Q: What does DFT-r2SCAN give for hexagonal neodymium hydroxide?
A: The O–H nearest-neighbor distance is 0.96 Å and the Nd–O nearest-neighbor distance is 2.51 Å.

Task: estimate the r2SCAN+rVV10 result for C₂HCsN₈ in Pc.
Answer: N–H nearest-neighbor distance 1.08 Å, distance between nearest nitrogen atoms 1.30 Å, C–N nearest-neighbor distance 1.33 Å and Cs–N nearest-neighbor distance 3.19 Å

Task: estimate the DFT-r2SCAN result for Ti6FeSn2 in P-62m.
Answer: Ti–Fe nearest-neighbor distance 2.42 Å and Ti–Sn nearest-neighbor distance 2.86 Å

Q: What does DFT-r2SCAN give for Ba₅PtN in C2/c?
A: The Ba–N nearest-neighbor distance is 2.48 Å and the Ba–Pt nearest-neighbor distance is 3.12 Å.

Q: What does r2SCAN+rVV10 give for C₂₂H₁₈ in P1̄?
A: The C–H nearest-neighbor distance is 1.08 Å and the distance between nearest carbon atoms is 1.34 Å.

Task: estimate the r2SCAN+rVV10 result for Er₂CI₂ in P3̄m1.
Answer: Er–C nearest-neighbor distance 2.54 Å and Er–I nearest-neighbor distance 3.06 Å

Q: What does DFT-r2SCAN give for YCrNpO₆ in P3̄1c?
A: The Cr–O nearest-neighbor distance is 1.98 Å, the Np–O nearest-neighbor distance is 2.07 Å and the Y–O nearest-neighbor distance is 2.29 Å.

Q: What does r2SCAN+rVV10 give for Cs₂KCu₂Br₇ in I4/mmm?
A: The Cu–Br nearest-neighbor distance is 2.52 Å, the K–Br nearest-neighbor distance is 3.50 Å and the Cs–Br nearest-neighbor distance is 3.61 Å.